Task: estimate the DFT (PBE) result for Au2Be (I4/mcm).
Answer: cell volume (12 atoms) 176.4 Å³

Task: estimate the DFT (PBEsol) result for 1T-ferrous iodide.
Answer: cell volume 88.32 Å³ and number of formula units Z 1

Task: estimate the DFT (PBEsol) result for tetragonal Ta4Mn3 (#139).
Answer: cell volume 202.1 Å³ and number of atoms in the cell 14

Task: estimate the r²SCAN+SOC result for cubic Ti3Sn (#221).
Answer: cell volume 71.67 Å³, number of formula units Z 1 and volume per atom 17.92 Å³

Task: estimate the DFT (PBEsol) result for NaBiS2 (I41/amd).
Answer: cell volume (16 atoms) 366.3 Å³

Task: estimate the r²SCAN+rVV10 result for monoclinic TlTeS3 (#12).
Answer: cell volume 512.6 Å³, number of atoms in the cell 20 and volume per atom 25.63 Å³

Task: estimate the DFT (PBE) result for Heusler Ru2TaAl (#225).
Answer: cell volume 236.3 Å³ and number of atoms in the cell 16

Task: estimate the vdW-DF3-opt1 result for monoclinic SrGeN2O8 (#12).
Answer: cell volume 257.6 Å³ and number of formula units Z 2

Task: estimate the hybrid DFT (HSE06) result for Ba2RhVO6 (Fm-3m).
Answer: cell volume 489.6 Å³ and number of formula units Z 4

Q: What does DFT (PBEsol) give for triclinic ordered Pt5Se0.5S3.5 (#1)?
A: The cell volume is 300.6 Å³ and the number of atoms in the cell is 18.

Q: What does DFT (LDA) give for hcp iron (#194)?
A: The cell volume (2 atoms) is 19.13 Å³ and the volume per atom is 9.566 Å³.

Task: estimate the PET-OMAD-S (machine-learned potential) result for In4NAs2Bi (R3m).
Answer: cell volume (hexagonal axes, 24 atoms) 640.9 Å³

Task: estimate the DFT (r2SCAN) result for rhombohedral CaIn2PbBr6 (#146).
Answer: cell volume (hexagonal axes, Z = 3) 1108 Å³

Q: What does hybrid DFT (HSE06) give for monoclinic AgSr2LaSe4 (#10)?
A: The cell volume (8 atoms) is 230.9 Å³ and the volume per atom is 28.86 Å³.

Q: What does DFT (PBEsol) give for rhombohedral ordered Ge0.25Si0.75 (#160)?
A: The cell volume (hexagonal axes, 12 atoms) is 252.7 Å³ and the volume per atom is 21.06 Å³.

Q: What does DFT (PBEsol) give for rhombohedral MoFeIrSi (#160)?
A: The cell volume (hexagonal axes, Z = 3) is 155.5 Å³ and the volume per atom is 12.96 Å³.